Computed values

When C18H19NO (P-1) is calculated with r2SCAN+rVV10, the shortest H–O bond length is 0.99 Å, the shortest C–H bond length is 1.08 Å, the shortest C–N bond length is 1.28 Å and the dNN(C–C) is 1.38 Å. We ran r2SCAN meta-GGA on Y2Au4Al3 (Cmce) and found that its shortest Au–Al bond length is 2.57 Å and its shortest Y–Au bond length is 3.09 Å. When Li2Sc2ZrS6 (C2/m) is calculated with r2SCAN meta-GGA, the shortest Zr–S bond length is 2.56 Å, the shortest Sc–S bond length is 2.57 Å and the shortest Li–S bond length is 2.66 Å. We ran r2SCAN meta-GGA on fluorite-type LaH2 (Fm-3m) and found that its shortest La–H bond length is 2.45 Å.